Simulation summary

Calculations on MgPd₂Sn (P4/mmm) with r2SCAN yield a reflectance trough wavelength of 420 nm and a reflectance at the dip of 36 %. Calculations on Ti3Ni2Ru (P4/mmm) with r2SCAN yield a C_abs/V of a small sphere in water (400–700 nm) of 9.5 μm²/μm³ and a C_abs/V of a small sphere in water (700–1350 nm) of 6.3 μm²/μm³. With HSE06, we obtain for Ba₂AgAuSb₂ (Pc) (-0.5% uniaxial strain along [100]) a computed band gap of 0.34 eV. With HSE06, we obtain for N on O's site next to Zn on Sn's site in rutile SnO2 (P42/mnm) (remark: N_O(+4) may not be converged; the host may rearrange around N_O(+4)) a pairing energy (isolated defects minus complex) for N_O•••• + Zn_Sn′ → (N_O-Zn_Sn)••• of 6.22 eV. Calculations on C₅H₆N₂O₅ (P1̄) (at 4 GPa) with G0W0+BSE yield a binding energy E_bind of the lowest momentum-direct exciton of 1.501 eV, a photon energy of the first optically allowed exciton resonance of 4.032 eV and a refractive index at 589 nm including excitonic effects of 1.825. Calculations on LiNb₃O₈ (C2/c) with r2SCAN yield a single-crystal elastic constant C46 of 13.6 GPa. With r2SCAN+rVV10, we obtain for pyrite-type NiS₂ a largest local moment of 1.28 μB, a saturation magnetization of 0.00 T and an energy of the lowest non-ferromagnetic order relative to the ferromagnetic state of -91.6 meV per magnetic atom. When NiS2 (Pa-3) is measured, the ordered moment is 1.17 μB (for Ni). With HSE06, we obtain for scheelite-type RbOsO₄ a computed smallest direct band-gap energy Eg,dir of 1.94 eV. Calculations on Sc₃AsP₂ (Pnma) with r2SCAN yield a mean Bader effective charge QB of Sc of 1.70 e, a mean Bader effective charge QB of As of -1.64 e and a mean Bader effective charge QB of P of -1.73 e. With r2SCAN, we obtain for MgHf₂In₃ (Cmmm) an average interband ε₂ between 800 and 2500 nm of 24. With TASK, we obtain for Cu2Al3 (P-3m1) (+2.4% shear strain between [11-20] and [0001]) a N(E) within ~0.2 eV of EF of 0.184 states/eV per atom. With r2SCAN, we obtain for Ti₈Rh₇Al₁₅ (Imm2) a single-crystal elastic constant C44 of 103 GPa, a single-crystal elastic constant C55 of 98.9 GPa and a single-crystal elastic constant C66 of 82.8 GPa. With r2SCAN+rVV10, we obtain for K2TiS3 (C2/c) a bulk modulus divided by modulus of rigidity of 2.48, a vl of 4.46 km s⁻¹, a transverse wave speed cT of 2.29 km s⁻¹, an average acoustic velocity of 2.56 km s⁻¹, a Debye characteristic temperature of 258 K and a minimum lattice thermal conductivity of 0.57 W/mK. With r2SCAN, we obtain for CaSnIrO₆ (P3̄1c) an O 2p PDOS per atom integrated over occupied states of 4.9 and a normalized first moment of the occupied O 2p projected density of states about the VBM of -2.88 eV. Calculations on a magnesium-on-bismuth substitution in Bi₁₄O₂₀(SO₄) (Cm) with r2SCAN, against HSE06's band edges yield a donor ionization energy ΔED from the conduction band edge of 2.94 eV, an acceptor level above the VBM of 1.00 eV and a depth ΔE of the deepest defect level from the closer of Ec and Ev of 1.00 eV. With r2SCAN+rVV10, we obtain for Ag2HgIBr3 (Cm) an electron effective mass at 16° from [101̄] of 0.23 mₑ, an electron effective mass at 24° from [101] of 0.36 mₑ and an electron effective mass along the b axis of 0.42 mₑ. Calculations on Co₄AuSe₈ (F4̄3m) with r2SCAN yield a Co 3d PDOS per atom integrated over occupied states of 7.7, an occupied Co 3d band center relative to the Fermi level of -1.69 eV, an Au 5d PDOS per atom integrated over occupied states of 9.4, an occupied Au 5d band center relative to the Fermi level of -4.56 eV, a Se 4p PDOS per atom integrated over occupied states of 4.4 and an occupied Se 4p band center relative to the Fermi level of -3.57 eV. Calculations on Rh₅NiAl₆ (Cmmm) with r2SCAN+rVV10 yield a formation energy per atom of -1.05 eV per atom. Calculations on Ti₃Rh₄Au (R3̄m) with r2SCAN yield an unscreened intraband plasma energy of 2.91 eV, a minimum unscreened plasma energy over polarizations of 2.69 eV, a lowest plasmon excitation energy of 12.53 eV, a solar-weighted absorptance of an optically thick sample of 44 %, a daylight transmission at 10 nm thickness of 17 % and a hyperbolic bandwidth of 0.00 eV. With r2SCAN, we obtain for Mg₈RuIn₂ (Immm) an unscreened intraband plasma energy of 4.59 eV, a minimum unscreened plasma energy over polarizations of 4.16 eV, a lowest plasmon excitation energy of 11.69 eV, a localised surface plasmon Q factor (−ε1/ε2) for 633 nm light of 0.16, a solar-weighted absorptance of an optically thick sample of 34 % and a daylight transmission at 10 nm thickness of 15 %. With r2SCAN+rVV10, we obtain for ScB₂(0001) deposited on Te₂O₅(001) (remark: this method failed a lab check: work of separation) a work of separation of 3.17 J m-2. Calculations on InGa2Ge (R-3m) with r2SCAN yield an unscreened intraband plasma energy of 8.79 eV, a minimum unscreened plasma energy over polarizations of 8.44 eV, a lowest plasmon excitation energy of 13.40 eV, a localised surface plasmon Q factor (−ε1/ε2) for 633 nm light of 0.94, a solar-weighted absorptance of an optically thick sample of 17 % and a daylight transmission at 10 nm thickness of 10 %. Calculations on NaAg4F7 (P1) with r2SCAN yield a computed band gap of 0.58 eV. With r2SCAN, we obtain for AgHgSF (Pmma) an electric field gradient (EFG) Vzz at silver nuclei of -8.99 ×10²¹ V/m², a silver electric field gradient (EFG) asymmetry parameter of 0.20, an electric field gradient (EFG) Vzz at sulfur nuclei of -8.92 ×10²¹ V/m², a sulfur electric field gradient (EFG) asymmetry parameter of 0.30, a magnitude of the S quadrupole coupling constant of 15.0 MHz and a highest pure quadrupole resonance frequency of sulfur of 7.60 MHz. Calculations on Ba₂In₂O₅ (Ima2) (+1% uniaxial strain along [010]) with r2SCAN (remark: doubtful) yield an orientationally averaged effective hole mass (harmonic average) of 0.738 mₑ. With r2SCAN, we obtain for Ba3Pd2Sn3 (Cmcm) a DOS at EF with SOC of 0.46 per eV per atom. Calculations on CrIr₃ (Pm3̄m) with vdW-DF2 yield a lowest q = 0 optical phonon frequency ν_opt (minus sign if imaginary) of 107.4 cm-1. Calculations on Tl₄GeS₄ (Cc) with r2SCAN+rVV10 yield an effective mass of conduction electrons along a direction inclined 19° to the reciprocal lattice vector a* of 0.51 mₑ, an electron effective mass along the b axis of 0.71 mₑ and a me* (19° from [001]) of 0.86 mₑ. Calculations on AgAu14Sn (P4/mmm) with r2SCAN yield a Bader volume averaged over Ag sites of 15.4 Å3, a Bader volume averaged over Au sites of 18.1 Å3 and a Bader volume averaged over Sn sites of 16.4 Å3. With r2SCAN + SOC, we obtain for holes in InAl₂P₃ (Cc) a Seebeck coefficient at 900 K and a carrier concentration of 1e+18 cm⁻³ of 727 uV/K, a Seebeck coefficient at 900 K and a carrier concentration of 1e+19 cm⁻³ of 528 uV/K, a Seebeck coefficient at 900 K and a carrier concentration of 1e+20 cm⁻³ of 332 uV/K and a Seebeck coefficient at 900 K and a carrier concentration of 1e+21 cm⁻³ of 147 uV/K. With r2SCAN+rVV10, we obtain for Y₄BiPTe₂ (P2/m) a mean Bader effective charge QB of Y of 1.71 e, a mean Bader effective charge QB of Bi of -1.77 e, a mean Bader effective charge QB of P of -2.14 e and a mean Bader effective charge QB of Te of -1.47 e. With r2SCAN, we obtain for SrCa₂MgPd (P4/mmm) a CIE 1976 lightness of 83, an a* (CIELAB colour) of -1, a CIE b* of 11 and a CIELAB chroma C* of 11.